Calculated properties

- Cs2O12PuU3 in R-3m, rhombohedral: r2SCAN shifted to the HSE06 gap long-wavelength limit of the optical refractive index n_∞ 1.96, electronic dielectric constant 3.83, index of refraction at 589 nm 2.01, optical birefringence (λ → ∞) 0.055, Δn(589 nm) 0.062, ν_d 23
- strontium yttrium ruthenate (Sr2YRuO6) in Fm-3m, cubic: r2SCAN shifted to the HSE06 gap long-wavelength limit of the optical refractive index n_∞ 2.21, electronic dielectric constant 4.86, index of refraction at 589 nm 2.35, direct-transition absorption onset at α = 1 × 10⁴ cm⁻¹ 2.98 eV, computed absorption edge offset above E_g 0.86 eV, direct-transition absorption onset at α = 10 × 10⁴ cm⁻¹ 3.08 eV
- tetragonal ErLiO2: r2SCAN shifted to the HSE06 gap long-wavelength limit of the optical refractive index n_∞ 1.83, electronic dielectric constant 3.35, index of refraction at 589 nm 1.85, optical birefringence (λ → ∞) 0.019, Δn(589 nm) 0.021, ν_d 47
- tetragonal AuBr3Cs perovskite in I4/mmm, tetragonal: r2SCAN+rVV10 shifted to the HSE06 gap long-wavelength limit of the optical refractive index n_∞ 3.34, electronic dielectric constant 11.2, optical birefringence (λ → ∞) 1.678, Δn(589 nm) 1.213, direct-transition absorption onset at α = 1 × 10⁴ cm⁻¹ 0.78 eV, computed absorption edge offset above E_g 0.05 eV
- Fr2SnAt2Cl2 in I4/mmm: r2SCAN+rVV10 shifted to the HSE06 gap long-wavelength limit of the optical refractive index n_∞ 2.14, electronic dielectric constant 4.57, index of refraction at 589 nm 2.57, optical birefringence (λ → ∞) 0.155, Δn(589 nm) 0.174, direct-transition absorption onset at α = 1 × 10⁴ cm⁻¹ 2.06 eV
- C10H12BN3O2 in Pc, monoclinic: r2SCAN+rVV10 shifted to the HSE06 gap long-wavelength limit of the optical refractive index n_∞ 1.80, electronic dielectric constant 3.24, index of refraction at 589 nm 1.86, optical birefringence (λ → ∞) 0.308, Δn(589 nm) 0.377, ν_d 17
- AuBr2Tl in C2/m, monoclinic: r2SCAN+rVV10 shifted to the HSE06 gap long-wavelength limit of the optical refractive index n_∞ 2.27, electronic dielectric constant 5.18, index of refraction at 589 nm 2.39, optical birefringence (λ → ∞) 0.205, Δn(589 nm) 0.219, ν_d 15
- AgLiNp2O2Te2 in P-4m2, tetragonal: r2SCAN shifted to the HSE06 gap long-wavelength limit of the optical refractive index n_∞ 2.68, electronic dielectric constant 7.19, index of refraction at 589 nm 2.95, optical birefringence (λ → ∞) 0.039, Δn(589 nm) 0.076, direct-transition absorption onset at α = 1 × 10⁴ cm⁻¹ 2.45 eV
- CdScPuO6 in P-31c: r2SCAN shifted to the HSE06 gap long-wavelength limit of the optical refractive index n_∞ 2.27, electronic dielectric constant 5.17, index of refraction at 589 nm 2.41, optical birefringence (λ → ∞) 0.209, Δn(589 nm) 0.241, ν_d 11
- Se2TeY2 in Immm, orthorhombic: r2SCAN+rVV10 shifted to the HSE06 gap long-wavelength limit of the optical refractive index n_∞ 2.59, electronic dielectric constant 6.70, index of refraction at 589 nm 2.89, optical birefringence (λ → ∞) 0.180, Δn(589 nm) 0.299, direct-transition absorption onset at α = 1 × 10⁴ cm⁻¹ 2.57 eV
- K3UBr6 in P21/c: r2SCAN+U shifted to the HSE06 gap long-wavelength limit of the optical refractive index n_∞ 1.72, electronic dielectric constant 2.94, index of refraction at 589 nm 1.76, optical birefringence (λ → ∞) 0.006, Δn(589 nm) 0.008, ν_d 18
- Cr5O12 in Pbcn: r2SCAN+U shifted to the HSE06 gap long-wavelength limit of the optical refractive index n_∞ 2.35, electronic dielectric constant 5.54, index of refraction at 589 nm 2.51, optical birefringence (λ → ∞) 0.058, Δn(589 nm) 0.079, ν_d 10
- AsCdFO2 in P21/m, monoclinic: r2SCAN shifted to the HSE06 gap long-wavelength limit of the optical refractive index n_∞ 1.89, electronic dielectric constant 3.56, index of refraction at 589 nm 1.93, optical birefringence (λ → ∞) 0.178, Δn(589 nm) 0.196, ν_d 29
- AgZnF5 in P-1: r2SCAN shifted to the HSE06 gap long-wavelength limit of the optical refractive index n_∞ 2.20, electronic dielectric constant 4.82, index of refraction at 589 nm 2.49, optical birefringence (λ → ∞) 0.805, Δn(589 nm) 1.564, direct-transition absorption onset at α = 1 × 10⁴ cm⁻¹ 1.65 eV
- NiSc2SnO6 in R3: r2SCAN+U shifted to the HSE06 gap long-wavelength limit of the optical refractive index n_∞ 2.01, electronic dielectric constant 4.04, index of refraction at 589 nm 2.05, optical birefringence (λ → ∞) 0.042, Δn(589 nm) 0.044, ν_d 35
- Na2Y(CO3)2(OH) in C2/c: r2SCAN+rVV10 shifted to the HSE06 gap long-wavelength limit of the optical refractive index n_∞ 1.60, electronic dielectric constant 2.57, index of refraction at 589 nm 1.62, optical birefringence (λ → ∞) 0.069, Δn(589 nm) 0.072, ν_d 64
- Cs2F7KSn2 in C2/m, monoclinic: r2SCAN shifted to the HSE06 gap long-wavelength limit of the optical refractive index n_∞ 1.62, electronic dielectric constant 2.63, index of refraction at 589 nm 1.66, optical birefringence (λ → ∞) 0.037, Δn(589 nm) 0.051, ν_d 25
- Cl4KRbSr in I4mm, tetragonal: r2SCAN+rVV10 shifted to the HSE06 gap long-wavelength limit of the optical refractive index n_∞ 1.54, electronic dielectric constant 2.38, index of refraction at 589 nm 1.56, optical birefringence (λ → ∞) 0.007, Δn(589 nm) 0.007, ν_d 46
- C3H8NNaO6S in P21/c, monoclinic: r2SCAN+rVV10 shifted to the HSE06 gap long-wavelength limit of the optical refractive index n_∞ 1.57, electronic dielectric constant 2.46, index of refraction at 589 nm 1.58, optical birefringence (λ → ∞) 0.033, Δn(589 nm) 0.033, ν_d 71
- InK3S6Y2 in C2/m, monoclinic: r2SCAN+rVV10 shifted to the HSE06 gap long-wavelength limit of the optical refractive index n_∞ 2.20, electronic dielectric constant 4.86, index of refraction at 589 nm 2.32, optical birefringence (λ → ∞) 0.118, Δn(589 nm) 0.165, ν_d 13
- GeNaO12P3Ti in R-3, rhombohedral: r2SCAN shifted to the HSE06 gap long-wavelength limit of the optical refractive index n_∞ 1.73, electronic dielectric constant 2.98, index of refraction at 589 nm 1.76, optical birefringence (λ → ∞) 0.015, Δn(589 nm) 0.015, ν_d 33
- K3NaMg2Cl8 in P-3m1: r2SCAN+rVV10 shifted to the HSE06 gap long-wavelength limit of the optical refractive index n_∞ 1.56, electronic dielectric constant 2.45, index of refraction at 589 nm 1.58, optical birefringence (λ → ∞) 0.018, Δn(589 nm) 0.019, ν_d 50
- double perovskite O6OsScSr2: r2SCAN shifted to the HSE06 gap long-wavelength limit of the optical refractive index n_∞ 2.25, electronic dielectric constant 5.05, index of refraction at 589 nm 2.44, optical birefringence (λ → ∞) 0.071, Δn(589 nm) 0.136, direct-transition absorption onset at α = 1 × 10⁴ cm⁻¹ 2.76 eV
- Ca2CmSbO6 in Pc: r2SCAN shifted to the HSE06 gap long-wavelength limit of the optical refractive index n_∞ 1.91, electronic dielectric constant 3.64, index of refraction at 589 nm 1.94, optical birefringence (λ → ∞) 0.029, Δn(589 nm) 0.031, ν_d 48
- Ba4CoI2O12 in R-3m, rhombohedral: r2SCAN shifted to the HSE06 gap long-wavelength limit of the optical refractive index n_∞ 1.95, electronic dielectric constant 3.82, index of refraction at 589 nm 1.99, optical birefringence (λ → ∞) 0.036, Δn(589 nm) 0.040, ν_d 32
- RbVOF4 in P21/c: r2SCAN shifted to the HSE06 gap long-wavelength limit of the optical refractive index n_∞ 1.63, electronic dielectric constant 2.65, index of refraction at 589 nm 1.65, optical birefringence (λ → ∞) 0.085, Δn(589 nm) 0.091, ν_d 38
- BaRb2SnTe4 in I-42m, tetragonal: r2SCAN+rVV10 shifted to the HSE06 gap long-wavelength limit of the optical refractive index n_∞ 2.49, electronic dielectric constant 6.19, index of refraction at 589 nm 2.89, optical birefringence (λ → ∞) 0.072, Δn(589 nm) 0.084, direct-transition absorption onset at α = 1 × 10⁴ cm⁻¹ 2.38 eV
- Ag7BrCl2S2 in Imm2, orthorhombic: r2SCAN shifted to the HSE06 gap long-wavelength limit of the optical refractive index n_∞ 2.30, electronic dielectric constant 5.28, index of refraction at 589 nm 2.46, optical birefringence (λ → ∞) 0.084, Δn(589 nm) 0.086, direct-transition absorption onset at α = 1 × 10⁴ cm⁻¹ 2.47 eV
- Rb3La3ZrSe8 in R-3m: r2SCAN+rVV10 shifted to the HSE06 gap long-wavelength limit of the optical refractive index n_∞ 2.30, electronic dielectric constant 5.30, index of refraction at 589 nm 2.52, optical birefringence (λ → ∞) 0.184, Δn(589 nm) 0.277, direct-transition absorption onset at α = 1 × 10⁴ cm⁻¹ 2.73 eV
- Rb3InSi5O12(OH)2 in Cc: r2SCAN shifted to the HSE06 gap long-wavelength limit of the optical refractive index n_∞ 1.56, electronic dielectric constant 2.43, index of refraction at 589 nm 1.57, optical birefringence (λ → ∞) 0.009, Δn(589 nm) 0.010, ν_d 73
- CuTe3TiTl in P21/m, monoclinic: r2SCAN+rVV10 shifted to the HSE06 gap long-wavelength limit of the optical refractive index n_∞ 4.47, electronic dielectric constant 20.0, index of refraction at 589 nm 4.27, optical birefringence (λ → ∞) 1.473, Δn(589 nm) 0.593, direct-transition absorption onset at α = 1 × 10⁴ cm⁻¹ 0.55 eV
- mercurous bromide (HgBr) in I4/mmm, tetragonal: r2SCAN+rVV10 shifted to the HSE06 gap long-wavelength limit of the optical refractive index n_∞ 2.41, electronic dielectric constant 5.79, index of refraction at 589 nm 2.59, optical birefringence (λ → ∞) 0.661, Δn(589 nm) 0.867, ν_d 9.5; vs measured: refractive index 2.98 (β, tetragonal, along c)